First-principles data

At the AM05 level, monoclinic HfNbSi2O7 (space group No. 5) shows a unit-cell volume of 258.4 Å³ and a number of atoms in the cell of 22.

According to PET-OMat-S (machine-learned potential), tetragonal Fe4SbAs (space group No. 99) has a unit-cell volume of 87.85 Å³, a number of formula units Z of 1 and a volume per atom of 14.64 Å³.

At the hybrid DFT (HSE06) level, rhombohedral perovskite LaNiO3 shows a unit-cell volume (hexagonal axes) of 330.0 Å³ and a number of atoms in the cell of 30.

At the DFT (PBEsol) level, cubic Li2AgSb (space group No. 216) shows a unit-cell volume (16 atoms) of 280.5 Å³.

According to r2SCAN+D3(BJ), orthorhombic C2N2S (space group No. 61) has a unit-cell volume of 677.6 Å³, a number of atoms in the cell of 40 and a volume per atom of 16.94 Å³.

According to r2SCAN+rVV10, PbY4Te3 (space group I4/mmm) has a unit-cell volume of 471.0 Å³ and a number of formula units Z of 2.

According to DFT (r2SCAN), hexagonal Nb3Mn3AlSi2 (space group No. 189) has a unit-cell volume (9 atoms) of 135.4 Å³.

According to r2SCAN+D3(BJ), trigonal ordered GaSe0.5S0.5 (space group No. 164) has a unit-cell volume of 183.7 Å³ and a number of atoms in the cell of 8.

According to OFR2, BaPtH4 (space group Immm) has a unit-cell volume (Z = 2) of 163.5 Å³.

At the DFT (r2SCAN) level, Sc12Co7B16 (space group P6/mmm) shows a unit-cell volume (Z = 1) of 406.0 Å³.

According to PET-OMAD-S (machine-learned potential), monoclinic Ca2Ag3AuGe2S8 (space group No. 3) has a unit-cell volume (16 atoms) of 339.9 Å³.

At the DFT (r2SCAN) level, tetragonal InAlS3 (space group No. 141) shows a unit-cell volume of 1714 Å³ and a number of formula units Z of 16.